CdZnSb₂ (P2₁/c, No. 14), temperature: 600, bands: hse06, carriers: electrons, doping: 19 by AMSET without the carriers' screening of phonons (r²SCAN's bands fitted to HSE06's, with spin-orbit coupling) -> AMSET thermopower at n = 10¹⁹ cm⁻³ and T = 600 K -330 μV K⁻¹, AMSET-calculated power factor (PF) at 600 K, maximised over electron concentration 76.7 μW/(cm K²), maximum n-type power factor along the best axis at 600 K (AMSET) 85.4 μW/(cm K²), AMSET n-type PF_best/PF_worst at 600 K and the optimal doping for the best axis 1.2, zT_max (n-type, 600 K, assumed κ_lat) 1.99